DFT results

We ran r2SCAN+rVV10 with HSE06 band edges on the 2D heterostructure WSi2N4/hafnium triselenide and found that its conduction band discontinuity ΔEc (positive if higher in WSi2N4) is 1.66 eV.

We ran r2SCAN+rVV10 with HSE06 band edges on the 2D heterostructure magnesium bromide/cadmium iodide and found that its conduction band discontinuity ΔEc (positive if higher in MgBr2) is 1.40 eV.

We ran r2SCAN+rVV10 with HSE06 band edges on the 2D heterostructure palladium disulfide/PtTeS and found that its conduction band discontinuity ΔEc (positive if higher in PdS2) is 1.058 eV.

When MoSi2N4 on phosphorene is calculated with r2SCAN+rVV10 with HSE06 band edges, the conduction band discontinuity ΔEc (positive if higher in MoSi2N4) is 0.238 eV.